First-principles data

Ba2SiH4 [Imm2]
functional: r²SCAN+rVV10
net moment: 0.00 μB/formula unit

CrAs [P63/mmc]
functional: SCAN
remark: other calculations of this phase find no net moment
magnetic moment per formula unit: 2.97 μB

SmPtCd [P-62m]
functional: r²SCAN
remark: 4f moments left out
magnetic moment per formula unit: 0.00 μB

Cr4Ga2CN [P-3m1]
functional: r²SCAN
net moment: 0.00 μB/formula unit

Hf2ZrN4 [Pnma]
functional: HSE
magnetic moment: 0.00 μB/formula unit

Ag2CdSiO4 [I-4]
functional: r²SCAN
net magnetic moment per formula unit: 0.00 μB

Pd2TeO6 [P312]
functional: r²SCAN
total magnetic moment per formula unit: 0.00 μB

CuZn2O3 (copper zinc oxide) [P3m1]
functional: revPBE+D3
total spin moment per formula unit: 0.04 μB

KOsONCl5 [P21/m]
functional: r²SCAN+rVV10
magnetic moment per formula unit: 0.00 μB

Ba2CuF6 (barium copper fluoride) [Cmce]
functional: r²SCAN+U+rVV10
remark: the magnetic order is undecided
magnetic moment: 1.00 μB/formula unit

La2FeSiO6 [P-1]
functional: r²SCAN
magnetic moment: 0.00 μB/formula unit

rutile VO2 [P42/mnm]
functional: HSE03
total magnetic moment per formula unit: 1.00 μB